First-principles data

| crystal | space group | method | remark | formation energy [eV/atom] |
|---|---|---|---|---|
| Ga2AlB2As5 | R3m | HSE06 | - | -0.15 |
| Co₃Ge | Immm, No. 71 | r²SCAN | - | 0.03 |
| Sc2PtAl | Pmm2 | r²SCAN | - | -0.90 |
| SmY₂Ta₃O₁₂ | C2/c, No. 15 | r²SCAN | - | -3.55 |
| NbN2F4 | P-1 | RPA@r2SCAN | doubtful: it includes the strain energy of another functional's geometry | -2.05 |
| UCr₂ | Fd3̄m, No. 227 | optPBE-vdW | - | 0.19 |
| TaCo₂As₃ | Pnma, No. 62 | r2SCAN+rVV10 | - | -0.20 |
| RbCuAsSe₃ | P2₁/m, No. 11 | r2SCAN+rVV10 | - | -0.48 |
| Ca₂SrCl₆ | P6̄2m, No. 189 | r²SCAN | - | -2.72 |
| Ba₂SrBi₂ | Cmc2₁, No. 36 | r2SCAN+rVV10 | - | -1.12 |
| SrCa₃Zn₂N₂As₂ | Pm, No. 6 | HSE06 | - | -0.92 |
| SrSc₂HfO₆ | R3̄, No. 148 | BLYP | - | -3.56 |
| SnTa₄O₁₁ | P6₃22, No. 182 | r²SCAN | - | -2.88 |
| PdTiO₄ | I4̄m2, No. 119 | r2SCANh | - | -1.74 |
| WAl₄ | Cm, No. 8 | BEEF-vdW | - | -0.14 |
| Sc₂FeRh | P4/mmm, No. 123 | r²SCAN | - | -0.48 |